Simulation summary

Within r²SCAN, HfZrZn3 (Cmcm, orthorhombic) is found to have a mean net atomic charge of Hf from Bader analysis of 1.05 e, a mean net atomic charge of Zr from Bader analysis of 1.39 e and a mean net atomic charge of Zn from Bader analysis of -0.81 e.
HfTaMnFe (F-43m, cubic) was studied in r²SCAN, where its mean net atomic charge of Hf from Bader analysis equals 1.37 e, its mean net atomic charge of Ta from Bader analysis equals 0.66 e, its mean net atomic charge of Mn from Bader analysis equals -0.86 e and its mean net atomic charge of Fe from Bader analysis equals -1.17 e.
Within r²SCAN, Pt9AgSn2 (P4/mmm, tetragonal) is found to have a mean net atomic charge of Pt from Bader analysis of -0.32 e, a mean net atomic charge of Ag from Bader analysis of 0.32 e and a mean net atomic charge of Sn from Bader analysis of 1.26 e.
Within r²SCAN, TaW2Si6 (C222, orthorhombic) is found to have a mean net atomic charge of Ta from Bader analysis of 0.90 e, a mean net atomic charge of W from Bader analysis of 0.19 e and a mean net atomic charge of Si from Bader analysis of -0.21 e.
Within r²SCAN, La3Mg3Pd2Au (P-62m, hexagonal) is found to have a mean net atomic charge of La from Bader analysis of 1.30 e, a mean net atomic charge of Mg from Bader analysis of 1.25 e, a mean net atomic charge of Pd from Bader analysis of -2.23 e and a mean net atomic charge of Au from Bader analysis of -3.17 e.
BaIn2O4 (P2_1/m, monoclinic) was studied in r²SCAN, where its mean net atomic charge of Ba from Bader analysis equals 1.57 e, its mean net atomic charge of In from Bader analysis equals 1.90 e and its mean net atomic charge of O from Bader analysis equals -1.34 e.
MnIrPt14 (Amm2, orthorhombic) was studied in r²SCAN, where its mean net atomic charge of Mn from Bader analysis equals 1.12 e, its mean net atomic charge of Ir from Bader analysis equals -0.01 e and its mean net atomic charge of Pt from Bader analysis equals -0.08 e.
Within r²SCAN, DyCuSb2 (P4/nmm) is found to have a mean net atomic charge of Dy from Bader analysis of 1.59 e, a mean net atomic charge of Cu from Bader analysis of -0.10 e and a mean net atomic charge of Sb from Bader analysis of -0.74 e.
Within r2SCAN+rVV10, In2PoSe2 (I4_1md, tetragonal) is found to have a mean net atomic charge of In from Bader analysis of 0.95 e, a mean net atomic charge of Po from Bader analysis of -0.37 e and a mean net atomic charge of Se from Bader analysis of -0.76 e.
MgIn2CrF6 (I4/mmm, tetragonal) was studied in r2SCAN+U, where its mean net atomic charge of Mg from Bader analysis equals 1.80 e, its mean net atomic charge of In from Bader analysis equals 0.94 e, its mean net atomic charge of Cr from Bader analysis equals 1.62 e and its mean net atomic charge of F from Bader analysis equals -0.88 e.
TlHgInCl4 (C2/m, monoclinic) was studied in r2SCAN+rVV10, where its mean net atomic charge of Tl from Bader analysis equals 0.77 e, its mean net atomic charge of Hg from Bader analysis equals 0.07 e, its mean net atomic charge of In from Bader analysis equals 1.66 e and its mean net atomic charge of Cl from Bader analysis equals -0.62 e.
Ca5Ga2 (Ibam) was studied in r²SCAN, where its mean net atomic charge of Ca from Bader analysis equals 1.20 e and its mean net atomic charge of Ga from Bader analysis equals -3.00 e.
Within r²SCAN, Y8P4Se3 (C2/m, monoclinic) is found to have a mean net atomic charge of Y from Bader analysis of 1.64 e, a mean net atomic charge of P from Bader analysis of -2.06 e and a mean net atomic charge of Se from Bader analysis of -1.62 e.
Dy2Mo3Si4 (P2_1/c, monoclinic) was studied in r²SCAN, where its mean net atomic charge of Dy from Bader analysis equals 1.43 e, its mean net atomic charge of Mo from Bader analysis equals 0.20 e and its mean net atomic charge of Si from Bader analysis equals -0.87 e.
KLi6BiO6 (R-3m, rhombohedral) was studied in r²SCAN, where its mean net atomic charge of K from Bader analysis equals 0.82 e, its mean net atomic charge of Li from Bader analysis equals 0.88 e, its mean net atomic charge of Bi from Bader analysis equals 2.53 e and its mean net atomic charge of O from Bader analysis equals -1.44 e.
Pd2Au8Zn (C2/m, monoclinic) was studied in r²SCAN, where its mean net atomic charge of Pd from Bader analysis equals 0.06 e, its mean net atomic charge of Au from Bader analysis equals -0.11 e and its mean net atomic charge of Zn from Bader analysis equals 0.74 e.
La3Zn3Ge2 (Cmcm, orthorhombic) was studied in r²SCAN, where its mean net atomic charge of La from Bader analysis equals 1.43 e, its mean net atomic charge of Zn from Bader analysis equals -0.58 e and its mean net atomic charge of Ge from Bader analysis equals -1.28 e.
Within r2SCAN+rVV10, Y4GeBi2Se (P2/m, monoclinic) is found to have a mean net atomic charge of Y from Bader analysis of 1.72 e, a mean net atomic charge of Ge from Bader analysis of -2.07 e, a mean net atomic charge of Bi from Bader analysis of -1.65 e and a mean net atomic charge of Se from Bader analysis of -1.51 e.
Within r²SCAN, Hf4Ru5In (P4/mmm, tetragonal) is found to have a mean net atomic charge of Hf from Bader analysis of 1.59 e, a mean net atomic charge of Ru from Bader analysis of -1.37 e and a mean net atomic charge of In from Bader analysis of 0.46 e.
Within r²SCAN, Ca2Cu3Ge2 (C2/m, monoclinic) is found to have a mean net atomic charge of Ca from Bader analysis of 1.35 e, a mean net atomic charge of Cu from Bader analysis of -0.35 e and a mean net atomic charge of Ge from Bader analysis of -0.82 e.
Within r2SCAN+U+rVV10, LaAg2MnCl8 (P-1, triclinic) is found to have a mean net atomic charge of Ag from Bader analysis of 0.63 e, a mean net atomic charge of La from Bader analysis of 2.14 e, a mean net atomic charge of Mn from Bader analysis of 1.59 e and a mean net atomic charge of Cl from Bader analysis of -0.62 e.
CaCr2F12 (P-1, triclinic) was studied in r2SCAN+U+rVV10, where its mean net atomic charge of Ca from Bader analysis equals 1.72 e, its mean net atomic charge of Cr from Bader analysis equals 2.49 e and its mean net atomic charge of F from Bader analysis equals -0.56 e.
KTlRuO4 (P-1, triclinic) was studied in r2SCAN+rVV10, where its mean net atomic charge of K from Bader analysis equals 0.86 e, its mean net atomic charge of Tl from Bader analysis equals 0.81 e, its mean net atomic charge of Ru from Bader analysis equals 2.11 e and its mean net atomic charge of O from Bader analysis equals -0.94 e.
Within r2SCAN+rVV10, Rb2NiP2 (Cmcm, orthorhombic) is found to have a mean net atomic charge of Rb from Bader analysis of 0.75 e, a mean net atomic charge of Ni from Bader analysis of 0.06 e and a mean net atomic charge of P from Bader analysis of -0.78 e.
HfTi3Bi3 (R-3, rhombohedral) was studied in r²SCAN, where its mean net atomic charge of Hf from Bader analysis equals 1.16 e, its mean net atomic charge of Ti from Bader analysis equals 0.82 e and its mean net atomic charge of Bi from Bader analysis equals -1.20 e.
YNiRhSn (F-43m, cubic) was studied in r²SCAN, where its mean net atomic charge of Y from Bader analysis equals 1.61 e, its mean net atomic charge of Ni from Bader analysis equals -0.48 e, its mean net atomic charge of Rh from Bader analysis equals -1.14 e and its mean net atomic charge of Sn from Bader analysis equals 0.01 e.
Within r2SCAN+rVV10, RbK2NaCl4 (Cmcm, orthorhombic) is found to have a mean net atomic charge of Rb from Bader analysis of 0.87 e, a mean net atomic charge of K from Bader analysis of 0.85 e, a mean net atomic charge of Na from Bader analysis of 0.86 e and a mean net atomic charge of Cl from Bader analysis of -0.86 e.
Within r2SCAN+rVV10, ZrI2 (Pmn21) is found to have a mean net atomic charge of Zr from Bader analysis of 1.26 e and a mean net atomic charge of I from Bader analysis of -0.63 e.
Within r²SCAN, YCu2GaAl (P4/nmm) is found to have a mean net atomic charge of Y from Bader analysis of 1.72 e, a mean net atomic charge of Cu from Bader analysis of -1.26 e, a mean net atomic charge of Ga from Bader analysis of -0.38 e and a mean net atomic charge of Al from Bader analysis of 1.18 e.
ZrCuZn (P-62m, hexagonal) was studied in r²SCAN, where its mean net atomic charge of Zr from Bader analysis equals 1.55 e, its mean net atomic charge of Cu from Bader analysis equals -1.12 e and its mean net atomic charge of Zn from Bader analysis equals -0.42 e.
MgZrAs (P4/nmm, tetragonal) was studied in r²SCAN, where its mean net atomic charge of Mg from Bader analysis equals 1.44 e, its mean net atomic charge of Zr from Bader analysis equals 0.62 e and its mean net atomic charge of As from Bader analysis equals -2.05 e.
Within r²SCAN, LaNiCuGaSn (P4/nmm, tetragonal) is found to have a mean net atomic charge of La from Bader analysis of 1.53 e, a mean net atomic charge of Ni from Bader analysis of -0.69 e, a mean net atomic charge of Cu from Bader analysis of -0.45 e, a mean net atomic charge of Ga from Bader analysis of -0.31 e and a mean net atomic charge of Sn from Bader analysis of -0.08 e.